Computed values

According to r²SCAN + spin-orbit coupling, holes in rhombohedral ordered Ba0.5Sr0.5O [R-3m, No. 166] has a thermoelectric power at 900 K and a carrier density of 1e+18 cm⁻³ of 938 uV/K, a thermoelectric power at 900 K and a carrier density of 1e+19 cm⁻³ of 739 uV/K, a thermoelectric power at 900 K and a carrier density of 1e+20 cm⁻³ of 541 uV/K and a thermoelectric power at 900 K and a carrier density of 1e+21 cm⁻³ of 345 uV/K.